First-principles data

With rev-vdW-DF2, we obtain for Ge2Ga2Se5 [P-3m1] a unit cell volume of 200.0 Å³ and a number of formula units Z of 1. Calculations on lithium indium cobalt oxide (Li3In2CoO6) [No. 12] with DFT-r2SCAN yield a unit cell volume of 239.7 Å³, a number of atoms in the cell of 24 and a volume per atom of 9.989 Å³. With DFT-r2SCAN, we obtain for silver palladium oxide (Ag3Pd3O8) [No. 166] a unit cell volume (hexagonal axes, Z = 3) of 536.8 Å³ and a volume per atom of 12.78 Å³. Calculations on silver vanadium chloride (AgVCl4) [No. 43] with r2SCAN+rVV10 yield a unit cell volume (Z = 8) of 1045 Å³. With DFT-PBEsol, we obtain for Ba8As4OH2 [No. 139] (remark: doubtful) a unit cell volume (Z = 2) of 891.5 Å³. With DFT-PBEsol, we obtain for half-Heusler NiCrSb a unit cell volume (Z = 4) of 194.6 Å³ and a volume per atom of 16.21 Å³. Calculations on GeC2N4 [No. 224] with PET-OMAD-S (machine-learned potential) yield a unit cell volume (Z = 2) of 324.8 Å³ and a volume per atom of 23.20 Å³. With DFT-PBEsol, we obtain for potassium rubidium manganese fluoride (KRbMnF5) [No. 47] a unit cell volume (Z = 1) of 142.4 Å³ and a volume per atom of 17.80 Å³. Calculations on Pd8B3C [P422] with DFT (LDA) yield a unit cell volume of 135.4 Å³ and a number of atoms in the cell of 12. Calculations on iridium germanide (IrGe) [No. 186] with DFT-PBEsol yield a unit cell volume of 82.08 Å³ and a number of formula units Z of 2. With optB88-vdW, we obtain for MgTi2Rh3 intermetallic [No. 123] a unit cell volume of 89.85 Å³ and a number of atoms in the cell of 6. Calculations on beryllium cadmium zinc sulfide (Be3CdZn3S7) [No. 160] with DFT-PBEsol yield a unit cell volume (hexagonal axes) of 745.6 Å³, a number of atoms in the cell of 42 and a volume per atom of 17.75 Å³. Calculations on Hg4SSe2Te [No. 25] with DFT-r2SCAN yield a unit cell volume (8 atoms) of 240.4 Å³. Calculations on Mn4FePt5 intermetallic [No. 123] with DFT-r2SCAN yield a unit cell volume (Z = 1) of 145.5 Å³. Calculations on FeP2O6 [No. 15] with r2SCAN+U yield a unit cell volume of 877.7 Å³ and a number of formula units Z of 8. With PET-OMat-S (machine-learned potential), we obtain for Ti3Pt [Cmcm] a unit cell volume of 271.5 Å³ and a number of formula units Z of 4. Calculations on skutterudite CoAs3 with DFT-PBEsol yield a unit cell volume (Z = 8) of 541.4 Å³. With HISS, we obtain for Mg2InRu3Ir3Sn3 [No. 44] a unit cell volume (24 atoms) of 372.1 Å³. Calculations on Zr3Si3N8 [P-6] with DFT-PBE yield a unit cell volume (Z = 1) of 194.0 Å³ and a volume per atom of 13.86 Å³. Calculations on LaRh intermetallic [No. 63] with optB88-vdW yield a unit cell volume (Z = 4) of 189.8 Å³. With MACE-MPA-0+D3(BJ) (machine-learned potential), we obtain for In2SeS [No. 31] a unit cell volume of 457.1 Å³ and a number of formula units Z of 4. With DFT-r2SCAN, we obtain for Lu4SnGeTe2 [No. 82] a unit cell volume of 598.8 Å³, a number of formula units Z of 2 and a volume per atom of 37.42 Å³. With MS1, we obtain for Mn6ZnGeN2 [No. 123] (remark: doubtful: the cell isn't fully relaxed) a unit cell volume (10 atoms) of 120.2 Å³ and a volume per atom of 12.02 Å³. Calculations on IrAg7 intermetallic [No. 225] with DFT-r2SCAN yield a unit cell volume (32 atoms) of 536.7 Å³ and a volume per atom of 16.77 Å³. Calculations on Fe2CoPtNi2 intermetallic [No. 99] with r2SCAN+rVV10 yield a unit cell volume of 71.17 Å³, a number of formula units Z of 1 and a volume per atom of 11.86 Å³. Calculations on Mn2Hg2S3Te [Pmmm] with DFT-PBEsol (remark: not the ground state) yield a unit cell volume of 165.4 Å³, a number of atoms in the cell of 8 and a volume per atom of 20.67 Å³. With DFT-r2SCAN, we obtain for Pb2Ca2SbBiSe [No. 107] a unit cell volume (Z = 2) of 478.8 Å³. Calculations on Mg6S2SeTe3 [No. 156] with DFT-r2SCAN yield a unit cell volume (Z = 1) of 341.0 Å³. Calculations on SbAs3 [No. 59] with DFT-r2SCAN yield a unit cell volume (Z = 2) of 195.4 Å³ and a volume per atom of 24.42 Å³. Calculations on BaSrNiWO6 [No. 216] with DFT-r2SCAN yield a unit cell volume (40 atoms) of 510.0 Å³. Calculations on strontium platinum silicide (SrPt3Si2) [No. 191] with SevenNet-0 (machine-learned potential) yield a unit cell volume (Z = 1) of 109.4 Å³. Calculations on scandium nickel silicide (ScNiSi2) [No. 63] with DFT-r2SCAN yield a unit cell volume (16 atoms) of 224.6 Å³.